Simulation summary

formula	space group	case	theory	result
hexagonal In$_2$Ta	P6$_2$22, no. 180	at the lattice parameters of TaSn$_2$	r²SCAN	calculated E$_{gap}$ 0.00 eV
R$\bar{3}$m PdCoO$_2$ (01$\bar{1}$5) on P6$_3$/mcm Zr$_5$Al$_3$C (0001)	-	-	r2SCAN+rVV10	W$_{sep}$ 4.54 J/m^2; minimum interfacial distance 1.72 Å; contact potential 0.0409 eV
ZrTaCo	Fddd	-	r²SCAN	spectral reflectance R(λ) at 450 nm 54 %; spectral reflectance R(λ) at 550 nm 56 %; spectral reflectance R(λ) at 633 nm 61 %; spectral reflectance R(λ) at 650 nm 62 %
MgHg2Zn2Te5	R3m	-	HLE17	hole effective mass (harmonic mean over directions) 0.208 m_0